Calculated properties

compound & symmetry & system & functional & remark & result \\
\hline
SnPd$_{6}$Sc & #123 & - & r2SCAN meta-GGA & - & energy above the convex hull 1 meV per atom; cohesive energy 4.67 eV atom⁻¹; density of states at the Fermi level 0.30 per eV per atom; bare Sommerfeld coefficient 5.60 mJ/(mol K²); density 10.51 g/cc; E$_{form}$ (SOC) -0.679 eV atom⁻¹ \\
(11-20) CoSrGe$_{2}$ surface & #166 & 4.0 Å film & PBEsol+DMFT & - & linear specific heat coefficient γ 16.872 mJ/(mol K²) \\
Pd$_{4}$Ca$_{2}$Ge$_{3}$ & #64 & - & r2SCAN meta-GGA & - & energy above the convex hull 52 meV per atom; cohesive energy 4.29 eV atom⁻¹; density of states at the Fermi level 0.42 per eV per atom; bare Sommerfeld coefficient 9.00 mJ/(mol K²); density 7.43 g/cc \\
LaPdBeN & P4/nmm & - & r2SCAN meta-GGA & - & energy above the convex hull 0.0 meV per atom; cohesive energy 5.30 eV atom⁻¹; density of states at the Fermi level 0.24 per eV per atom; bare Sommerfeld coefficient 2.28 mJ/(mol K²); density 7.31 g/cc \\
L12 Ni$_{3}$Si & - & - & PBEsol+DMFT & - & linear specific heat coefficient γ 7.100 mJ/(mol K²) \\
Cu6Sn5 with Fe on 6 of 12 Cu sites and Zn on 4 of 10 Sn sites & - & - & r2SCAN meta-GGA & it fails the test of stability & reaction volume change ΔV/V$_{0}$ (elements → compound) -0.582 %; heat of formation 0.118 eV/atom; energy above competing phases 0.17 eV/atom \\
Pd$_{2}$Rh$_{5}$Sc$_{3}$P$_{2}$ & #139 & - & r2SCAN meta-GGA & - & energy above the convex hull 41 meV per atom; cohesive energy 5.51 eV atom⁻¹; density of states at the Fermi level 0.52 per eV per atom; bare Sommerfeld coefficient 14.9 mJ/(mol K²); density 8.19 g/cc \\
GaAu$_{2}$Ca$_{2}$ & #12 & - & r2SCAN meta-GGA & - & energy above the convex hull 49 meV per atom; cohesive energy 3.53 eV atom⁻¹; density of states at the Fermi level 0.60 per eV per atom; bare Sommerfeld coefficient 7.00 mJ/(mol K²); density 7.77 g/cc; E$_{form}$ (SOC) -0.776 eV atom⁻¹ \\